Calculated properties

We ran r2SCAN+U on Ba5V5O14 (C2) and found that its μ_0M_s is 0.23 T.

When Pt5Ni7 (P2) is calculated with r2SCAN, the μ_0M_s is 0.56 T and the degree of spin polarisation at the Fermi energy is -63 %.

When KV3O7 (C2/m) is calculated with r2SCAN+U, the μ_0M_s is 0.16 T.

When NpSrK2Cl8 (P2/m) is calculated with r2SCAN+rVV10, the μ_0M_s is 0.10 T.

When HfAg3Br8 (C222) is calculated with r2SCAN+rVV10, the μ_0M_s is 0.011 T and the degree of spin polarisation at the Fermi energy is -37 %.

When Bi5Pt2Ba12 (C2/m) is calculated with r2SCAN+rVV10, the μ_0M_s is 0.012 T and the degree of spin polarisation at the Fermi energy is -18 %.

We ran r2SCAN on ZnAg2F5 (Cc) and found that its μ_0M_s is 0.11 T.

We ran r2SCAN+U on Sr3Co2AmO8 (P1) and found that its μ_0M_s is 0.58 T and its degree of spin polarisation at the Fermi energy is 100 %.

When Ce3CBi (Pm-3m) is calculated with r2SCAN, the μ_0M_s is 0.28 T and the degree of spin polarisation at the Fermi energy is 50 %.

We ran r2SCAN on ZnCo2Fe (P4/mmm) and found that its μ_0M_s is 1.55 T and its degree of spin polarisation at the Fermi energy is -35 %.

We ran r2SCAN on Pd2Pt3Ag (P4/mmm) and found that its μ_0M_s is 0.17 T and its degree of spin polarisation at the Fermi energy is -22 %.

When Pt2Fe (Immm) is calculated with r2SCAN, the μ_0M_s is 1.04 T and the degree of spin polarisation at the Fermi energy is -22 %.

When CoFeNbTi (F-43m) is calculated with r2SCAN, the μ_0M_s is 0.40 T and the degree of spin polarisation at the Fermi energy is 61 %.

When Pt4FeNb (C2/m) is calculated with r2SCAN, the μ_0M_s is 0.41 T and the degree of spin polarisation at the Fermi energy is -17 %.

We ran r2SCAN+U on VMg2NaF8 (Cmmm) and found that its μ_0M_s is 0.17 T.

When Sr3Co2TiO9 (C2) is calculated with r2SCAN+U, the μ_0M_s is 0.41 T and the degree of spin polarisation at the Fermi energy is -19 %.

We ran r2SCAN+rVV10 on TaFe2Te3 (P21/m) and found that its μ_0M_s is 0.39 T and its degree of spin polarisation at the Fermi energy is -49 %.

We ran r2SCAN+U on VLiK2F6 (Fm-3m) and found that its μ_0M_s is 0.18 T.

We ran r2SCAN on Ga2Pt5Ni (Pbam) and found that its μ_0M_s is 0.14 T and its degree of spin polarisation at the Fermi energy is -24 %.

We ran r2SCAN on Cu6TlO8I (Fm-3m) and found that its μ_0M_s is 0.24 T and its degree of spin polarisation at the Fermi energy is 81 %.

When Fe10ScY (Pmmm) is calculated with r2SCAN, the μ_0M_s is 1.61 T and the degree of spin polarisation at the Fermi energy is -61 %.

When PtNi14Cr (P4/mmm) is calculated with r2SCAN, the μ_0M_s is 0.90 T and the degree of spin polarisation at the Fermi energy is -55 %.

We ran r2SCAN on RhPd6Ag (P4/mmm) and found that its μ_0M_s is 0.34 T and its degree of spin polarisation at the Fermi energy is -71 %.

When UMgRbCl6 (P-31c) is calculated with r2SCAN+U, the μ_0M_s is 0.12 T.